La₃RhGa (C2/m, no. 12)
functional: r2SCAN
hull distance: 78 meV per atom
cohesive energy: 4.58 eV per atom
density of states at the Fermi energy: 0.76 per eV per atom
unenhanced Sommerfeld coefficient γ: 8.95 mJ/(mol K²)
crystallographic density Dx: 6.75 g/cm³

WNi₂Rh (I4̄m2, no. 119)
functional: r2SCAN
hull distance: 19 meV per atom
cohesive energy: 5.81 eV per atom
density of states at the Fermi energy: 0.63 per eV per atom
unenhanced Sommerfeld coefficient γ: 5.92 mJ/(mol K²)
crystallographic density Dx: 13.42 g/cm³
E_form (SOC): -0.126 eV per atom